Simulation summary

(001) ScTi₄C₄O surface (P4₂/m, tetragonal)
functional: DFT-r2SCAN
surface energy σ: 1.67 J/m2

Na₃Bi₂CrSe₆ (C2/m, monoclinic)
functional: r²SCAN+SOC
magnetic anisotropy constant K: 0.0047 MJ/m³
magnetic anisotropy ΔE: 0.0085 meV per magnetic atom
magnetic polarization J (spin only): 0.12 T